Computed values

1. CoO₈P₂Sb (P-1): r2SCAN+U+rVV10 (remark: the magnetic order is undecided) maximum atomic magnetic moment μ_max 2.57 μB, magnetic polarization J 0.12 T, energy by which FM order is favored over the best competing order -1 meV per magnetic atom
2. C₅GeSi₁₀ (P3m1): HSE06 hybrid DFT density of states N(E) averaged over approximately EF ± 0.4 eV 0.105 states/eV per atom
3. NaNdO₈S₂ (P-1): r2SCAN meta-GGA specific heat cv at 298 K 0.553 J/(g K)
4. Ag₃F₆Sr (Cmmm): HSE06 hybrid DFT theoretical bandgap 2.1 eV
5. Au₃Y₃Zn₈ (C2/m): r2SCAN meta-GGA density of states at the Fermi level 0.46 per eV per atom
6. Al₂As₂InP (Imm2), at 1 GPa: DSH theoretical Eg (direct) 2.528 eV
7. α-silver antimony sulfide (C2/c): r2SCAN meta-GGA formation energy E_f of the most favorable swap defect between two different elements 1.30 eV
8. Cr₂NiPd₈ (C2/m): r2SCAN meta-GGA formation energy -0.1 eV per atom
9. glassy Si:H (67 at.% Si and 33 at.% H, 2.182 g/cm3): r2SCAN meta-GGA (remark: a learned potential made the glass) low-frequency dielectric constant 13.842
10. Ag₆MgZn (P-6m2): r2SCAN meta-GGA compression modulus 96 GPa
11. Hf₂MgO₅ (Cmcm): r2SCAN meta-GGA G 68.8 GPa, elastic modulus (E) 181 GPa, Poisson's ratio σ 0.31, mass density 7.23 g cm⁻³, bulk modulus under hydrostatic loading 159 GPa, Ranganathan–Ostoja-Starzewski anisotropy index 0.58
12. Ba2Ni2ClF7 (P21/m), (001) surface, ending in Cl over Ba: r2SCAN+U occupied surface-state level above the bulk VBM 0.13 eV, unoccupied surface-state position below the conduction band edge 0.32 eV, directionally averaged tensile surface stress 0.5 N/m
13. MnRh12Ir3 (P4/mmm): r2SCAN meta-GGA formation energy -0.1 eV per atom
14. sapphire (alumina), Oᵢ-Si(Al) pair: HSE06 hybrid DFT M_tot (q = +2) 1 μB, M_tot (q = +1) 0 μB, M_tot (q = -1) 0 μB, M_tot (q = -3) 0 μB
15. orthorhombic Na₂S₅ (011) on top of rhombohedral MgTiO₃ (10-14): r2SCAN+rVV10 work of separation 0.502 J m⁻², shortest interfacial contact distance 2.21 Å, interface dipole barrier -0.808 eV
16. CoRb₂S₂ (Ibam): r2SCAN+rVV10 44 component of the elastic stiffness tensor in Voigt notation 3.0 GPa, 55 component of the elastic stiffness tensor in Voigt notation 14.0 GPa, 66 component of the elastic stiffness tensor in Voigt notation 6.9 GPa
17. IrLi₄O₄ (I4/m): r2SCAN, with HSE06's ε∞ highest Γ-point phonon frequency including LO–TO splitting 767 cm-1
18. SeSn₃ (Pmm2), 119Sn Mössbauer effect: r2SCAN+rVV10 average isomer shift relative to CaSnO₃ or SnO₂ 2.65 mm/s
19. NdOCl (P4/nmm): r2SCAN meta-GGA Cl NQCC (absolute value) 0.705 MHz, highest Cl NQR frequency 0.352 MHz
20. Fe₄Pt₅ (I4/mmm): HISS theoretical bandgap 0.0 eV
21. Cd4HgZnSe6 (P3m1): HSE06 hybrid DFT theoretical bandgap 1.1 eV
22. ClI₇Nb₃ (P3m1): r2SCAN+rVV10 largest sphere-integrated spin magnetisation 0.17 μB
23. D022 trinickel aluminide: HISS (remark: doubtful: it relaxed to a cell whose proportions differ from the given one's by over 8%) theoretical bandgap 0.0 eV; vs experimental value: Ni3Al (Cu3Au type, Pm-3m): band gap = 0 eV (a metal, no gap)
24. Ba2Pt6CuSi (R-3m): r2SCAN meta-GGA density of states at the Fermi level 0.35 per eV per atom